{"compound": "Mg-Pd-Ag compound Mg4PdAg2", "space_group": "R-3m, #166", "method": "MACE-MPA-0 (machine-learned potential)", "unit-cell volume (hexagonal axes) [Å³]": 412.9, "number of atoms in the cell": 21}
{"compound": "germanium(IV) selenide (GeSe2)", "space_group": "P42/nmc, #137", "method": "r2SCAN+rVV10", "unit cell volume [Å³]": 625.7, "number of atoms in the cell": 24}
{"compound": "tin strontium titanium oxide (SnSrTi2O6)", "space_group": "Fm-3m, #225", "method": "PBEsol", "cell volume (40 atoms) [Å³]": 473.4, "volume per atom [Å³]": 11.84}
{"compound": "CoPd2AuIn2", "space_group": "P-4m2", "method": "r2SCAN", "conventional cell volume [Å³]": 105.2, "number of formula units Z": 1}
{"compound": "hafnium titanium manganese carbide (HfTiMnC)", "space_group": "P4/mmm, #123", "method": "r2SCAN", "unit-cell volume [Å³]": 113.8, "number of atoms in the cell": 8, "volume per atom [Å³]": 14.22}
{"compound": "Ba-Mg-Pt-Al compound BaMgPt2Al", "space_group": "I-4m2, #119", "method": "r2SCAN", "conventional cell volume [Å³]": 217.4, "number of formula units Z": 2}
{"compound": "La-Zn-Cd-Ga compound La3Zn2CdGa9", "space_group": "F222, #22", "method": "MACE-MPA-0 (machine-learned potential)", "unit cell volume [Å³]": 1245, "number of formula units Z": 4, "volume per atom [Å³]": 20.75}
{"compound": "Mg2GeSiAs4", "space_group": "I-4, #82", "method": "CAM-B3LYP", "volume of the conventional unit cell (16 atoms) [Å³]": 383.5}
{"compound": "Rb2TeBr6", "space_group": "I4/m", "method": "PET-OMat-S (machine-learned potential)", "volume of the conventional unit cell (Z = 2) [Å³]": 696.9}
{"compound": "cesium tin bromide (CsSn2Br5)", "space_group": "I4/mcm, #140", "method": "SevenNet-0+D3(BJ) (machine-learned potential)", "unit-cell volume (32 atoms) [Å³]": 1090}
{"compound": "zirconium vanadium iodide (Zr2VI6)", "space_group": "R-3m, #166", "method": "r2SCAN+rVV10", "volume of the conventional unit cell (hexagonal axes, Z = 3) [Å³]": 840.8}
{"compound": "β-dipotassium ditelluride", "method": "r2SCAN+rVV10", "volume of the conventional unit cell [Å³]": 324.9, "number of formula units Z": 2}